ScInTe3 (Cmc21)
functional: r2SCAN+rVV10
hole DOS mass mdh: 0.63 m₀
valence band effective density of states Nv at room temperature: 1.2e+19 per cm³
energy offset between the first and second valence bands: 0.01 eV

PdSeO3 (P21/m)
functional: r2SCAN+rVV10
hole DOS mass mdh: 2.7 m₀
valence band effective density of states Nv at room temperature: 1.1e+20 per cm³
energy offset between the first and second valence bands: 0.70 eV

TiZrS4 (P2/m, no. 10)
functional: r2SCAN+rVV10
hole DOS mass mdh: 2.6 m₀
valence band effective density of states Nv at room temperature: 1.1e+20 per cm³
energy offset between the first and second valence bands: 0.01 eV

C6H16Br4Cu2N2 (P21/c)
functional: r2SCAN+rVV10
hole DOS mass mdh: 13 m₀
valence band effective density of states Nv at room temperature: 1.1e+21 per cm³
energy offset between the first and second valence bands: 0.00 eV

Ta2MnS6 (C2/m, no. 12)
functional: r2SCAN+rVV10
hole DOS mass mdh: 6.0 m₀
valence band effective density of states Nv at room temperature: 3.7e+20 per cm³
separation of the two highest valence bands in the VBM spin channel: 0.06 eV